| Crystal | Space group | System | measured | Functional | Remark | Result |
|---|---|---|---|---|---|---|
| BLiMgN2 | I-4m2 | - | BLiMgN2 (tetragonal): density 1.81 g/cm³ (X-ray density) | r²SCAN | - | mass per unit volume 1.85 g cm⁻³; energy relative to competing phases -17 meV atom⁻¹; cohesive energy of the solid 4.89 eV per atom |
| amorphous In0.65Ga0.35O1.5 | - | - | - | r²SCAN+rVV10 | a learned potential made the glass | mass density ρm 6.398 g cm⁻³; Young's modulus (Y) 109.398 GPa; average cation coordination 5.275; avg. bond length 2.078 Å; formation energy E_f -1.861 eV per atom |
| PbTeO3 (lead tellurite) | P4_1 | - | PbTeO3 (cubic): density 7.51 g/cm³ (X-ray density) | r²SCAN | - | mass per unit volume 7.19 g cm⁻³; energy relative to competing phases 14 meV atom⁻¹; cohesive energy of the solid 3.93 eV per atom |
| amorphous Fe51Co34Zr15 | - | - | - | r²SCAN | a learned potential made the glass | dens. 7.84 g cm⁻³ |
| amorphous Al2O3-HfO2-MgO (molar ratio 24.2:46:29.8) | - | - | - | r²SCAN+rVV10 | a learned potential made the glass | dens. 6.11 g cm⁻³ |
| ZnSe (zinc selenide) | - | uniaxial [110] strain of +4.5% | unstrained ZnSe (zincblende, F-43m): density 5.27 g/cm³ | r²SCAN | - | mass per unit volume 5.186 g cm⁻³; average nearest-neighbor distance 2.454 Å; shortest bond length from Zn to its first coordination sphere 2.454 Å; longest center-to-vertex distance in the Zn coordination polyhedron 2.484 Å; mean transverse normal strain -1.338 % |
| Rb2PdSSe | C2/m | C2/m order with 100% unlike pairs | - | HSE | - | mass per unit volume 4.569 g cm⁻³; average nearest-neighbor distance 2.828 Å |
| CuHfSc | I4mm | - | - | r²SCAN | - | mass per unit volume 8.381 g cm⁻³; average nearest-neighbor distance 2.806 Å; cell parameter a 3.174 Å; c-axis lattice parameter 11.29 Å; average nearest-neighbor distance at the 13-coordinate Sc site 3.095 Å |
| AlO(OH) (aluminum oxyhydroxide) | Cmc2_1 | - | AlO(OH) (α, Pnma): density 3.35 g/cm³ | r²SCAN | - | mass per unit volume 3.11 g cm⁻³; energy relative to competing phases 6 meV atom⁻¹; cohesive energy of the solid 5.39 eV per atom |
| GeLiS4Sc | Pnma | - | - | r²SCAN+rVV10 | - | mass per unit volume 2.90 g cm⁻³; energy relative to competing phases 14 meV atom⁻¹; cohesive energy of the solid 4.48 eV per atom |
| InNbO4 (indium niobate) | P2/c | - | - | r²SCAN | - | mass per unit volume 6.22 g cm⁻³; energy relative to competing phases -54 meV atom⁻¹; cohesive energy of the solid 5.88 eV per atom |
| B5C5Na4 | C2/m | - | - | r²SCAN | - | mass per unit volume 2.41 g cm⁻³; energy relative to competing phases 46 meV atom⁻¹; cohesive energy of the solid 5.34 eV per atom; N(EF) 0.19 per eV per atom |
| MgTi2V | P4/mmm | - | - | r²SCAN | - | mass per unit volume 3.99 g cm⁻³ |
| Ba3BiIrO9Ru | Cc | - | - | r²SCAN | - | mass per unit volume 7.78 g cm⁻³; energy relative to competing phases 11 meV atom⁻¹; cohesive energy of the solid 5.12 eV per atom |
| AsO64V15Zn24 | Cm | - | - | r²SCAN | - | mass per unit volume 4.95 g cm⁻³; energy relative to competing phases 1 meV atom⁻¹; cohesive energy of the solid 4.90 eV per atom |
| Ca6MnN5 | P6_3/mcm | - | - | r²SCAN | - | mass per unit volume 2.98 g cm⁻³; energy relative to competing phases -19 meV atom⁻¹; cohesive energy of the solid 4.33 eV per atom |
| AuGeInS4 | I-4 | - | - | GGA-PBEsol | - | mass per unit volume 5.500 g cm⁻³; average nearest-neighbor distance 2.312 Å; cell parameter a 5.410 Å; c-axis lattice parameter 10.57 Å; average nearest-neighbor distance around S (CN = 3) 2.403 Å |
| AlGa3P4 | I-42m | - | - | r²SCAN | - | mass per unit volume 3.67 g cm⁻³; energy relative to competing phases 3 meV atom⁻¹; cohesive energy of the solid 3.78 eV per atom |
| GaO6Y3 | Ia-3 | NSP calculation | - | r²SCAN+U | - | mass per unit volume 5.27 g cm⁻³ |
| Ga3La5PPt | Imm2 | - | - | r²SCAN | - | mass per unit volume 6.77 g cm⁻³; energy relative to competing phases 53 meV atom⁻¹; cohesive energy of the solid 4.70 eV per atom; N(EF) 0.80 per eV per atom |
| Tl4Te2SeS | Pmc21 | - | - | r²SCAN+rVV10 | - | mass per unit volume 8.11 g cm⁻³; energy relative to competing phases 36 meV atom⁻¹; cohesive energy of the solid 2.80 eV per atom |
| Ca3Pt2 | P4/mbm | - | - | r²SCAN | - | mass per unit volume 6.96 g cm⁻³; energy relative to competing phases 38 meV atom⁻¹; cohesive energy of the solid 4.39 eV per atom; N(EF) 0.18 per eV per atom |
| C (carbon) | R-3m | - | C (hexagonal diamond, P63/mmc): density 3.51 g/cm³ (theoretical density) | r²SCAN+D4 | - | mass per unit volume 2.21 g cm⁻³; energy relative to competing phases 5 meV atom⁻¹; N(EF) 0.01 per eV per atom |
| As3CoCu2Ge | P-1 | - | - | r²SCAN+rVV10 | - | mass per unit volume 7.31 g cm⁻³; energy relative to competing phases 97 meV atom⁻¹; N(EF) 0.18 per eV per atom |
| amorphous Co64P22Nb14 | - | - | - | r²SCAN | a learned potential made the glass | mass density ρm 8.101 g cm⁻³; formation energy E_f -0.235 eV per atom |
| Ga3Sc3Zn | C2/m | - | - | r²SCAN | - | mass per unit volume 5.16 g cm⁻³; energy relative to competing phases 25 meV atom⁻¹; cohesive energy of the solid 3.78 eV per atom; N(EF) 0.48 per eV per atom |
| C4Co4GeNa12O28P3 | P1 | - | - | r²SCAN+U | - | mass per unit volume 3.22 g cm⁻³; energy relative to competing phases 22 meV atom⁻¹ |
| TiPdAl | P63/mmc | - | - | r²SCAN | - | mass per unit volume 6.54 g cm⁻³ |
| Co3Ni | P6_3/mmc | - | - | r²SCAN | - | mass per unit volume 9.24 g cm⁻³; cohesive energy of the solid 4.70 eV per atom; N(EF) 0.50 per eV per atom |
| GeSiSn8 | I-4 | - | - | r²SCAN | - | mass per unit volume 5.413 g cm⁻³; average nearest-neighbor distance 2.638 Å; cell parameter a 10.06 Å; c-axis lattice parameter 6.372 Å; average nearest-neighbor distance around Ge (CN = 4) 2.660 Å; average nearest-neighbor distance around Sn (CN = 4) 2.789 Å |
| La3MgN | Pm-3m | - | - | r²SCAN | - | mass per unit volume 5.43 g cm⁻³; energy relative to competing phases -35 meV atom⁻¹; cohesive energy of the solid 4.37 eV per atom; N(EF) 0.86 per eV per atom |
| MgSc2Se4 (magnesium scandium selenide) | Imma | - | - | r²SCAN | - | mass per unit volume 4.40 g cm⁻³; energy relative to competing phases 36 meV atom⁻¹; cohesive energy of the solid 4.64 eV per atom |